Compound; Symmetry; Method; Result
delta′-NbN; P63/mmc; r2SCAN; "unit cell volume 42.64 Å³; number of atoms in the cell 4; volume per atom 10.66 Å³"
CdMnCr₄Se₈; F-43m, No. 216; r2SCAN; unit cell volume (56 atoms) 1238 Å³